First-principles data

With r2SCAN, we obtain for tetragonal Mg2NiIr3Si4 in P-4m2, tetragonal a mean Bader basin volume (Mg) of 6.1 Å³, a mean Bader basin volume (Ni) of 13.1 Å³, a mean Bader basin volume (Ir) of 27.4 Å³ and a mean Bader basin volume (Si) of 10.9 Å³. Calculations on orthorhombic La3Ag5Al6 in Pmmn, orthorhombic with r2SCAN yield a mean Bader basin volume (La) of 22.7 Å³, a mean Bader basin volume (Ag) of 25.9 Å³ and a mean Bader basin volume (Al) of 16.6 Å³.